Calculated properties

Compound  Symmetry  Case  Method  Remark  Frequency of the lowest Γ-point optical mode (negative values denote imaginary frequencies) [cm^-1]
HfNi3Zn4  I4/mmm  -  HSE06  -  -48.69
HfVPd2Si4  P4/mmm  -  N12  -  76.70
Hg2ZnSTe2  Cm  -  Stillinger-Weber (force field)  -  53.92
Ta2NiSi2  Immm  -  HSE06  -  84.60
wurtzite ZnO  P63mc  -3% biaxial strain in the (10-10) plane  r2SCAN  -  86.98
Ag2Al  Cmmm  -  r2SCAN  -  70.54
MoRh  P4/mmm  -  HSE06  -  152.2
WGe2 (tungsten digermanide)  I4/mmm  -  r2SCAN  -  168.0
Sr2CoZnO2Se2  P3m1  -  HSE06  not the ground state  53.82
Li2CdGeS2Se2  C2  -  PET-OMAD-S (machine-learned potential)  -  60.74
Ba2ScO3F  P4/nmm  -1.6% uniaxial strain along [001]  r2SCAN  -  44.51
Sr3NbSn2O9  P-3m1  -  MACE-MPA-0 (machine-learned potential)  -  -127.0